Calculated properties

At the r2SCAN+rVV10 level, MgIn2Po4 (R-3m, #166) shows a cell volume (hexagonal axes, Z = 3) of 776.6 Å³.
According to DFT-PBEsol, NbSiAs (P4/nmm, #129) has a unit cell volume (Z = 2) of 95.10 Å³.